Calculated properties

We ran r2SCAN+D3(BJ) on BiSb$_{3}$STe$_{5}$ (space group Pm) and found that its cell volume is 320.6 Å³ and its number of atoms in the cell is 10.
When PtCuAl (space group P$\bar{3}$m1) is calculated with EAM (force field), the cell volume is 81.28 Å³ and the number of atoms in the cell is 6.
We ran LDA on ordered CuAl$_{0.5}$In$_{0.5}$SnO$_{4}$ (space group C2/m) and found that its cell volume V (28 atoms) is 323.5 Å³.
When SnPb5O8 (space group P-1) is calculated with rVV10, the cell volume V (Z = 1) is 257.2 Å³.
When ZrPd5Ga (space group P4/mmm) is calculated with PET-OMat-S (machine-learned potential), the unit cell volume is 115.6 Å³ and the number of formula units Z is 1.
We ran HSE06 on anti-Ruddlesden–Popper Ca$_{4}$As$_{2}$O (space group I4/mmm) and found that its unit-cell volume is 318.8 Å³ and its number of atoms in the cell is 14.
When Li$_{2}$AgNbS$_{4}$ (space group P$\bar{4}$2m) is calculated with SCAN, the conventional cell volume is 218.9 Å³ and the number of formula units Z is 1.
We ran r2SCAN on titanium oxydifluoride (space group P4/mmm) and found that its volume of the unit cell is 55.84 Å³, its number of atoms in the cell is 4 and its volume per atom is 13.96 Å³.